Crystal & Space group & Case & Method & Remark & Result \\
\hline
Fr$_5$AuO$_2$Te & P4/mmm, tetragonal & - & r2SCAN+rVV10 & - & 5d orbital population per Au atom (occupied states) 9.4; barycentre of the filled part of the Au 5d band referenced to the valence band edge E$_v$ -3.61 eV; 2p orbital population per O atom (occupied states) 5.3; barycentre of the filled part of the O 2p band referenced to the valence band edge E$_v$ -1.87 eV; 5s orbital population per Te atom (occupied states) 1.9; barycentre of the filled part of the Te 5s band referenced to the valence band edge E$_v$ -9.88 eV \\
ordered Y$_3$In$_{0.25}$Ga$_{1.75}$ & I4/mcm, tetragonal & - & DFT-r2SCAN & - & 4d orbital population per Y atom (occupied states) 1.9; occupied Y 4d band centre relative to E$_F$ -1.54 eV; 5s orbital population per In atom (occupied states) 1.2; occupied In 5s band centre relative to E$_F$ -5.51 eV; 5p orbital population per In atom (occupied states) 2.5; occupied In 5p band centre relative to E$_F$ -1.46 eV \\
SrMnPF & P4/nmm, tetragonal & - & DFT-r2SCAN & - & ab-plane hole mass 0.50 m_0 \\
Bi$_2$Si$_3$O$_9$ & P6$_3$/m, hexagonal & - & DFT-r2SCAN & - & hull distance 3 meV/atom; atomisation energy per atom 5.60 eV/atom; crystallographic density D$_x$ 5.56 g/cm^3; spin-orbit-corrected formation energy per atom -2.375 eV/atom \\
Mg$_6$Rh$_2$Pd & P$\bar{3}$m1, trigonal & - & DFT-r2SCAN & - & 4d orbital population per Rh atom (occupied states) 9.0; occupied Rh 4d band centre relative to E$_F$ -2.11 eV; 4d orbital population per Pd atom (occupied states) 9.7; occupied Pd 4d band centre relative to E$_F$ -3.44 eV \\
Ba$_2$VO$_4$ & P2$_1$/c, monoclinic & (001) surface plane, terminated by Ba over O & r2SCAN+U & The ionisation energy lies outside the usual range, so it may be wrong & surface energy γ 0.6 J m-2 \\
Ba$_2$Ta$_2$O$_7$ & Cmcm, orthorhombic & at 20 GPa & DFT-r2SCAN & - & lowest optical phonon frequency at Γ (imaginary shown as negative) 42.36 cm-1; mean clamped-ion dielectric constant 4.615; mean long-wavelength refractive index 2.148 \\
Li$_2$NiRh$_5$B$_2$ & P4/mbm, tetragonal & (310) surface plane & DFT-r2SCAN & - & surface energy γ 1.8 J m-2 \\
a-HfSiO$_4$ & - & P substitutional on Hf (P$_{Hf}$) & DFT-HSE06 & this method missed its lab check; a learned potential made the glass & σ of the vertical level E − E$_V$ over sites, q = 0 → -1 0.70 eV; σ of the vertical level E − E$_V$ over sites, q = -1 → 0 0.29 eV \\
La$_2$MoO$_6$ & I$\bar{4}$2m, tetragonal & - & DFT-r2SCAN & - & electron polaron level depth (E$_{CBM}$ − ε$_{pol}$) 2.01 eV; energy gain on self-trapping of an excess electron 0.87 eV; small electron polaron binding energy on a metal or metalloid site 0.87 eV \\
Ca$_3$AlN$_3$ & P2$_1$/c, monoclinic & Fe substitutional on Al (Fe$_{Al}$), growth conditions giving the lowest defect formation energy & r2SCAN with HSE06 band edges & further charges may be stable & formation energy ΔE$_f$ with the Fermi level at the center of the bandgap 0.89 eV \\
C$_7$H$_5$CuN$_5$O$_3$ & P$\bar{1}$, triclinic & - & r2SCAN+rVV10 & - & elastic modulus c$_{24}$ -14.0 GPa; elastic modulus c$_{25}$ -9.9 GPa; elastic modulus c$_{26}$ 11.1 GPa; elastic modulus c$_{34}$ -8.3 GPa; elastic modulus c$_{35}$ -2.3 GPa; elastic modulus c$_{36}$ 7.2 GPa \\
bilayer with MoS$_2$ on top of Mo$_x$W$_{1-x}$S$_2$ (x = 0.25) & - & - & r2SCAN+rVV10 & - & E$_{bind}$ 17.82 meV Å⁻²; interface spacing 3.383 Å; interface dipole energy 0.006 eV \\
BaY2O4 & Pnma & Mg on Y's site, site 4c at 0.07 0.25 0.39, in the growth that favours it most & r2SCAN with HSE06 band edges & further charges may be stable & formation energy ΔE$_f$ with the Fermi level at the center of the bandgap 0.67 eV \\
Sc$_3$CBi & Cmcm, orthorhombic & - & DFT-r2SCAN & - & NN Sc–C separation 2.30 Å; NN Sc–Bi separation 3.09 Å \\
MnCr(PO$_4$)$_2$ & P1, triclinic & - & r2SCAN+U & - & effective mass of holes at 7° to the b-axis 5.9 m_0; m$_h$* at 7° from [10$\bar{1}$] 27 m_0 \\
Rb$_2$ZnAsH & P2$_1$/m, monoclinic & - & r2SCAN+rVV10 & - & b-axis electron effective mass 0.35 m_0; electron effective mass at 11° from the normal to the bc plane 0.46 m_0; electron effective mass at 11° from the c axis 0.59 m_0 \\
TlAg(SO$_4$)$_2$ & C2/m, monoclinic & - & DFT-r2SCAN & - & 6s orbital population per Tl atom (occupied states) 0.7; barycentre of the filled part of the Tl 6s band referenced to the valence band edge E$_v$ -7.61 eV; 6p orbital population per Tl atom (occupied states) 0.7; barycentre of the filled part of the Tl 6p band referenced to the valence band edge E$_v$ -6.71 eV; 4d orbital population per Ag atom (occupied states) 9.9; barycentre of the filled part of the Ag 4d band referenced to the valence band edge E$_v$ -0.86 eV \\
1T-TiS2 & P-3m1 & Se substituting for S, 1 in 18 & DFT (LDA) & - & calculated energy gap between occupied and unoccupied states 0.000 eV \\
GeSe2 & Fdd2 & - & r2SCAN+rVV10 & - & ⟨q$_{Bader}$⟩(Ge) 1.02 e; ⟨q$_{Bader}$⟩(Se) -0.51 e \\
Fe$_2$ZrAl & Pmma, orthorhombic & - & DFT-r2SCAN & - & cell volume per atom 15 A^3/atom \\
BaAg$_2$HfTeS$_2$Se & P1, triclinic & - & B3LYP & - & calculated minimum direct band gap 2.910 eV \\
FrAg$_2$F$_7$ & C2/c, monoclinic & - & DFT-r2SCAN & - & NN Ag–F separation 1.90 Å; NN Fr–F separation 3.06 Å \\
TiV2S4 & C2/m & - & DFT-r2SCAN & - & K/μ 1.67; longitudinal wave velocity 6.33 km/s; shear-wave speed c$_s$ 3.65 km/s; average sound speed v$_{avg}$ 4.05 km/s; T$_D$ 468 K; amorphous limit of the lattice thermal conductivity 1.1 W/(m K) \\